First-principles data

Compound & Space group & System & Functional & Remark & net magnetization [μ_B/atom] & experiment \\
\hline
CrRaS2 & No. 129 & AFM, alternating (100) planes & SCAN & - & 0.00 & - \\
Fe3O5 & C2/c & - & r2SCAN+U & - & 0.50 & - \\
Au4F47InP8Sb4 & No. 1 & - & HSE06+D3 & - & 0.00 & - \\
AgCaP & No. 194 & - & r²SCAN & - & 0.00 & - \\
Cs2Mn3Se4 & Ibam & - & r2SCAN+rVV10 & - & 0.00 & - \\
Mg10MnBi6Te2 & P3m1 & - & r2SCAN+rVV10 & - & 0.00 & - \\
B2Ba2Fe2MgO18P4 & No. 1 & - & r2SCAN+U & - & 0.00 & - \\
Au4CoGa & Cmmm & - & PBEsol & - & 0.22 & - \\
Sc3Ga3Si & Imm2 & - & r²SCAN & - & 0.08 & - \\
MnHfF6 & C2/m & - & r2SCAN+U+rVV10 & - & 0.62 & - \\
AlBe2Ru2 & No. 127 & - & r²SCAN & - & 0.00 & - \\
LaY7 & Fm-3m & - & r²SCAN & - & 0.00 & - \\
(10-10)-oriented Fe3SiV2 surface & No. 194 & 8.0-Å-thick slab & PBEsol & doubtful & 0.58 & - \\
Ba2Co4La2O11 & No. 10 & - & r2SCAN+U & - & 0.00 & - \\
Na2Co(H2P2O7)2·4H2O & No. 11 & - & r2SCAN+U+rVV10 & - & 0.00 & - \\
AgF8IrNa2 & No. 10 & - & r²SCAN & - & 0.00 & - \\
O7SbVZr & No. 13 & - & r2SCAN+rVV10 & - & 0.00 & - \\
Cu3Ni2Rh4 & No. 12 & - & r²SCAN & - & 0.61 & - \\
B2CeCo3 & No. 191 & - & r²SCAN & - & 0.00 & - \\
BaS2Zn & No. 62 & - & r²SCAN & - & 0.00 & - \\
La2FeAlO6 & I4/m & +3% biaxial strain in the (001) plane & PBEsol & not the ground state; doubtful: two programs disagree under PBEsol & 0.50 & - \\
Al2S3 & I41/amd & - & r²SCAN & - & 0.00 & - \\
TmBi2O4Br & P4/mmm & +1.5% biaxial strain in the (001) plane & HSE06 & - & 0.25 & - \\
C2Cs2Pd & No. 164 & - & r²SCAN & - & 0.00 & - \\
AuCoCs2I6 & No. 69 & - & r2SCAN+U+rVV10 & - & 0.00 & - \\
Cr3CuO16P4 & No. 6 & - & r2SCAN+U & - & 0.38 & - \\
N2PrZn2 & No. 164 & - & PBEsol & 4f moments left out & 0.00 & - \\
L12 FePt3 & - & under an applied pressure of 10 GPa & PBEsol & not the ground state & 1.06 & FePt3 (disordered fcc, Fm-3m) at ambient pressure: saturation moment per atom 1 μB (disordered by cold working, low temperature) \\
CoGa2Se4 & No. 121 & (001) plane strained biaxially by -1.5% & r²SCAN & - & 0.00 & - \\
Bi2Mn & No. 58 & - & vdW-DF2 & not the ground state; doubtful: it relaxed to a cell whose proportions differ from the given one's by over 8% & 1.10 & - \\
AlBeCuO3 & No. 156 & - & r²SCAN & - & 0.00 & - \\
STi3 & No. 86 & - & r²SCAN & - & 0.00 & - \\